Q: What does r2SCAN+U give for Zn2Mo3O8 (space group P63mc)?
A: The C11 is 361 GPa, the C12 is 147 GPa, the C13 is 121 GPa, the C33 is 253 GPa and the C44 is 49.3 GPa.

Q: What does r2SCAN give for Sc4AsTeSe3 (space group P-1) (P-1 ordering, 44% unlike pairs)?
A: The atomic volume is 24 Å3/atom.

Q: What does r2SCAN+rVV10 give for RbNiNpS3 (space group P21/m)?
A: The computed band gap is 0.0 eV.

Task: estimate the r2SCAN result for CrPt2Zn (space group I4/mmm).
Answer: largest on-site spin moment (sphere-integrated) 3.10 μ_B

Task: estimate the r2SCAN result for ZrAuGaSn (space group Pmmm).
Answer: DOS at the Fermi level 0.38 per eV per atom

Task: estimate the PET-MAD-S 1.6+D3(BJ) (machine-learned potential) result for MgAl2S4 (magnesium thioaluminate) (space group R-3m).
Answer: E_f -1.5 eV per atom

Task: estimate the r2SCAN result for YFe6Al6 (space group Immm).
Answer: Y local moment -0.18 μ_B

Q: What does r2SCAN give for the (0001) Cr2GaN surface (space group P63/mmc) (top layer a half-occupied layer of Ga, then Cr)?
A: The out-of-plane displacement of outer gallium atoms (positive away from the slab centre) is 0.04 Å.

Task: estimate the r2SCAN result for NbW (space group Cmmm).
Answer: ⟨ε2^inter⟩ (800–2500 nm) 28

Q: What does r2SCAN give for the (001) La2Ni4SnSb3 surface (space group P-4m2) (top layer La, then Sb)?
A: The E_vac − EF is 2.2 eV.

Q: What does r2SCAN+U give for low-temperature 4H-strontium manganese trioxide?
A: The net spin moment is 0.0 μB per atom.

Task: estimate the r2SCAN+U result for NiSe2O5 (nickel(II) diselenite) (space group Pbcn).
Answer: average volume of nickel atoms by Bader partitioning 9.2 Å^3, average volume of selenium atoms by Bader partitioning 13.7 Å^3 and average volume of oxygen atoms by Bader partitioning 13.7 Å^3

Q: What does r2SCAN+rVV10 give for amorphous Se-Te-Ge (20 at.% Te and 8 at.% Ge, balance Se) (remark: a learned potential made the glass)?
A: The ε_static is 17.8.

Task: estimate the r2SCAN+U result for CaLa3Mn2TiNbO12 (space group P1).
Answer: net spin moment 0.0 μB per atom

Task: estimate the r2SCAN shifted to the HSE06 gap result for Nb2FeRuSb2 (space group Pm).
Answer: n(589 nm) at 46° from the a axis 6.23, RI at 589 nm (36° from the c axis) 6.29 and refractive index along the b axis at 589 nm 6.31

Task: estimate the r2SCAN result for Ba3Pd3In8 (space group Immm).
Answer: interband imaginary permittivity ε″ at 3 eV 11 and interband imaginary permittivity ε″ at 5 eV 4.7

Task: estimate the HSE06 + SOC result for YIrGe2 (space group Immm).
Answer: intrinsic Seebeck coefficient along the c axis at 300 K -18 μV K⁻¹, intrinsic Seebeck coefficient along the c axis at 600 K -25 μV K⁻¹ and intrinsic Seebeck coefficient along the c axis at 900 K -29 μV K⁻¹

Task: estimate the WC result for the (100) Mg2Sn5 surface (space group P4/mbm) (15.6 Å thin film) (remark: doubtful: it includes the strain energy of another functional's geometry).
Answer: γ_surf 0.6 J m-2

Task: estimate the HSE06 result for C4H7N3O4S (space group P21/c).
Answer: computed minimum direct band gap 4.18 eV and computed fundamental gap including spin–orbit effects 4.05 eV

Task: estimate the r2SCAN result for La6CoIr2Au (space group R3).
Answer: C11 48.9 GPa, C12 22.8 GPa, C13 24.8 GPa, C33 58.0 GPa, C44 18.4 GPa and C14 -1.0 GPa

Task: estimate the r2SCAN result for the (0001) Ga2Hf5N3 surface (space group R-3m) (top layer Ga, then Hf and N).
Answer: E_vac − EF 4.2 eV

Q: What does r2SCAN+U give for Cs4KPu3Cl12 (space group Im-3m)?
A: The Pu local moment is 5.19 μ_B.

Task: estimate the r2SCAN + SOC result for electrons in Se2S (space group P21).
Answer: peak thermoelectric power factor per relaxation time at 300 K 24 ×10¹⁰ W/(m K² s), peak thermoelectric power factor per relaxation time at 600 K 52 ×10¹⁰ W/(m K² s) and peak thermoelectric power factor per relaxation time at 900 K 74 ×10¹⁰ W/(m K² s)

Q: What does HSE06 give for a germanium-on-tungsten substitution in wolframite-type magnesium wolframate (space group P2/c) (substitution level 1/8) (remark: doubtful: two programs disagree under PBEsol)?
A: The substitution energy E_sub is 6.5 eV.